Simulation summary

PrMgNi<sub>4</sub> (F-43m) | r2SCAN | volume-normalised absorption cross-section of a small spherical particle in water over 400–700 nm: 19 μm²/μm³ | volume-normalised absorption cross-section of a small spherical particle in water over 700–1350 nm: 4.3 μm²/μm³
ZrS<sub>2</sub> (R-3m), N<sub>S</sub> center, 6c site (0, 0, 0.21), most favorable growth conditions for this defect | r²SCAN+rVV10 with HSE06 band edges | formation energy with the Fermi level at midgap: 1.32 eV
NbNiB (Cmcm) | r2SCAN | (1/ρ)(dρ/dT) at 300 K: 0.39 % per K | volume resistivity at 77 K: 3.6 uOhm cm | ρ<sub>wire</sub> (8 nm, 300 K, best of three axes): 34 uOhm cm | electronic mean free path λ at T = 300 K weighted by contribution to the current: 6.8 nm | Drude relaxation time at 300 K: 15 fs | electronic thermal conductivity LσT at 300 K (Wiedemann–Franz): 26 W/mK
WMoO<sub>6</sub> (P-1) | r²SCAN+U | ε(0): 28.9
Co2NbIn (Fm-3m) | r2SCAN | shear modulus μ: 92.6 GPa | modulus of elasticity in tension: 238 GPa | negative ratio of transverse to axial strain: 0.28 | density ρ: 9.34 g/cm3 | bulk modulus: 182 GPa | universal elastic anisotropy (A<sub>U</sub>): 0.38
Ru<sub>2</sub>Co<sub>3</sub>Rh (Pmm2) | r2SCAN | reflectivity at 589 nm: 69.25 % | refractive index n (λ = 589 nm): 3.602 | Im(ñ) at 589 nm: 5.067 | refractive index n (λ = 193 nm): 0.967 | Im(ñ) at 193 nm: 2.140
Pd<sub>2</sub>AlSn (P4/mmm) | r2SCAN | E<sub>form</sub>: -0.60 eV per atom
Rb<sub>2</sub>LiYI<sub>6</sub> (Fm-3m) | WC | lowest optical phonon frequency at Γ (imaginary shown as negative): -28.69 cm⁻¹